Calculated properties

[r2SCAN+rVV10] monoclinic arsenic telluride (201) grown on cubic indium phosphide (110): interface separation energy = 0.31 J m⁻², smallest cross-interface atomic separation = 3.01 angstrom, interface dipole (ID) = -0.48 eV
[r2SCAN+rVV10] gallium (010) on top of zinc fluoride (110) (remark: this method failed a lab check: a work of adhesion's change between two substrates): work of interfacial separation per unit area = 0.66 J m⁻², work of adhesion Wad (at most 2γ_metal) = 0.66 J m⁻², contact angle = 120 °
[r2SCAN+rVV10] cubic boron phosphide (110) grown on tetragonal cadmium tin arsenide (101): interface separation energy = 0.561 J m⁻², smallest cross-interface atomic separation = 2.12 angstrom, interface dipole (ID) = 0.324 eV
[r2SCAN+rVV10] orthorhombic lanthanum yttrium oxide (100) grown on α-Ge3N4 (10-10): interface separation energy = 2.27 J m⁻², smallest cross-interface atomic separation = 1.75 angstrom, interface dipole (ID) = -1.24 eV
[r2SCAN+rVV10] tetragonal diplatinum silicide (100) grown on orthorhombic zinc silicon nitride (100) (remark: this method failed a lab check: work of separation): interface separation energy = 2.14 J m⁻²
[r2SCAN+rVV10] P21/m TaS3(10-2) on Pm-3m TmIn3(100): interface separation energy = 0.963 J m⁻², smallest cross-interface atomic separation = 2.63 angstrom, contact potential difference V_CPD = 1.69 eV
[r2SCAN+rVV10] Pm-3m FeCo(110) on P-4m2 AlInAs2(100) [zincblende (110)] (remark: this method failed a lab check: work of separation): interface separation energy = 2.49 J m⁻²
[r2SCAN+rVV10] cubic barium oxide (100) grown on rhombohedral La4Ti3O12 (10-14): interface separation energy = 1.05 J m⁻², smallest cross-interface atomic separation = 1.90 angstrom, interface dipole (ID) = -1.71 eV
[r2SCAN+rVV10] cubic barium zirconate (100) grown on L-Mg2NF (001): interface separation energy = 2.64 J m⁻², smallest cross-interface atomic separation = 2.04 angstrom, interface dipole (ID) = 0.525 eV
[r2SCAN+rVV10] P63mc AlN(10-10) on P21/c Ba2Bi2O5(100): interface separation energy = 1.38 J m⁻², smallest cross-interface atomic separation = 1.78 angstrom, interface dipole (ID) = 1.39 eV
[r2SCAN+rVV10] rhombohedral neodymium aluminate (10-14) grown on rhombohedral lanthanum aluminate (11-20): interface separation energy = 3.65 J m⁻², smallest cross-interface atomic separation = 1.89 angstrom, interface dipole (ID) = 0.429 eV
[r2SCAN+rVV10] tetragonal Ca4Sb2O (001) grown on chalcopyrite magnesium germanium phosphide (110): interface separation energy = 0.654 J m⁻², smallest cross-interface atomic separation = 2.58 angstrom, interface dipole (ID) = -0.990 eV
[r2SCAN+rVV10] cubic magnesium silicide (111) grown on cubic germanium (110), coincidence cell 2: interface separation energy = 0.964 J m⁻², smallest cross-interface atomic separation = 2.48 angstrom, interface dipole (ID) = -1.71 eV
[r2SCAN+rVV10] orthorhombic OsAs2 (101) grown on tetragonal gold(I) iodide (001): interface separation energy = 0.39 J m⁻², smallest cross-interface atomic separation = 3.14 angstrom, interface dipole (ID) = 0.57 eV
[r2SCAN+rVV10] cubic aluminum arsenide (110) grown on cubic silicon (110): interface separation energy = 2.56 J m⁻², smallest cross-interface atomic separation = 2.37 angstrom, interface dipole (ID) = -0.519 eV
[r2SCAN+rVV10] rhombohedral Bi2Te2Se (0001) grown on orthorhombic Sr3P4 (010): interface separation energy = 0.47 J m⁻², smallest cross-interface atomic separation = 3.16 angstrom
[r2SCAN+rVV10] osmium (0001) on top of tetragonal zirconia-type hafnium oxide (101) (remark: this method failed a lab check: a work of adhesion's change between two substrates): work of interfacial separation per unit area = 1.50 J m⁻², work of adhesion Wad (at most 2γ_metal) = 1.50 J m⁻², contact angle = 126 °
[r2SCAN+rVV10] Fm-3m KI(100) on P42/mcm AgTaF6(001): interface separation energy = 0.509 J m⁻², smallest cross-interface atomic separation = 2.63 angstrom, interface dipole (ID) = -0.384 eV
[r2SCAN+rVV10] R-3m SrCN2(01-12) on P63mc CdBr2(0001) [4H polytype]: interface separation energy = 0.236 J m⁻², smallest cross-interface atomic separation = 3.33 angstrom, interface dipole (ID) = 0.0915 eV
[r2SCAN+rVV10] orthorhombic thallium fluoride (100) grown on orthorhombic tin tungstate (010): interface separation energy = 0.259 J m⁻², smallest cross-interface atomic separation = 3.55 angstrom, interface dipole (ID) = -0.242 eV
[r2SCAN+rVV10] cubic scandium trialuminide (100) grown on cubic PdCu3 (100): interface separation energy = 3.95 J m⁻², smallest cross-interface atomic separation = 2.45 angstrom, contact potential difference V_CPD = -0.524 eV
[r2SCAN+rVV10] Pm-3m LaCd(100) on I4/mmm NbGa3(001): interface separation energy = 3.01 J m⁻², smallest cross-interface atomic separation = 3.08 angstrom, contact potential difference V_CPD = -1.70 eV
[r2SCAN+rVV10] cubic gallium antimonide (111)A grown on tetragonal AgYTe2 (101): interface separation energy = 0.813 J m⁻², smallest cross-interface atomic separation = 2.61 angstrom, interface dipole (ID) = -0.332 eV
[r2SCAN+rVV10] MgCu2-type ScNi2 (111) grown on hexagonal AuSn (0001): interface separation energy = 3.04 J m⁻², smallest cross-interface atomic separation = 2.51 angstrom